First-principles data

| Crystal | Symmetry | Case | Theory | Remark | Result |
|---|---|---|---|---|---|
| FeSi2Zr2 | #12 | - | r2SCAN+rVV10 | - | density of states within about 0.2 eV of the Fermi level 0.482 states/eV per atom |
| perrierite-type O22Si4Sr4Ti5 | #12 | holes in the valence band | r2SCAN + SOC | The holes are so heavy that they may hop rather than move in bands, which the calculation assumes | Seebeck coefficient at 900 K (doping 1e+18 per cm³) 768 μV/K; Seebeck coefficient at 900 K (doping 1e+19 per cm³) 570 μV/K; Seebeck coefficient at 900 K (doping 1e+20 per cm³) 371 μV/K; Seebeck coefficient at 900 K (doping 1e+21 per cm³) 175 μV/K |
| Tl3DyAc2Te6 | C2/m | - | r2SCAN+rVV10 | - | volume 38 Å³/atom |
| rock-salt ScN | Fm-3m | - | AMSET without the carriers' screening of phonons (r2SCAN's bands fitted to HSE06's, with spin-orbit coupling) | - | mobility of electrons at 900 K by AMSET 47 cm²/(V s); peak power factor with electrons at 900 K by AMSET 24.7 μW/(cm K²); Seebeck coefficient with 10¹⁹ electrons per cm³ at 900 K by AMSET -360 μV/K; peak figure of merit with electrons at 900 K for an assumed lattice 1.05; mobility of electrons at 900 K by AMSET along the second-best axis 47 cm²/(V s); rate at which polar phonons scatter electrons in the pure crystal at 900 K 129.6 per ps |
| Au2In3Mg3Rh | #189 | - | r2SCAN meta-GGA | - | plasma energy (a) 5.5 eV; plasma energy (c) 4.2 eV |
| As16Cd3FeIn8Sn4 | #119 | - | r2SCAN+rVV10 | - | density 5.61 g/cm³; energy above competing phases 25 meV/atom; cohesive energy 3.14 eV/atom |
| CoMnO7P2 | #1 | - | r2SCAN+U | - | bulk modulus 133 GPa |
| AsC2Hf4P | #187 | - | r2SCAN meta-GGA | - | plasma frequency 4.43 eV; rms Fermi velocity 5.26 ×10⁵ m/s; resistivity times mean free path 13.6 ×10⁻¹⁶ Ω m²; lowest plasma frequency 1.78 eV; highest plasma frequency 5.28 eV; resistivity times mean free path along best axis 9.71 ×10⁻¹⁶ Ω m² |